DFT results

HSE06 hybrid DFT gives ordered Ge$_{0.875}$Si$_{0.125}$ in P$\bar{4}$3m, #215 a calculated smallest valence-to-conduction band separation at the same k-point of 1.14 eV.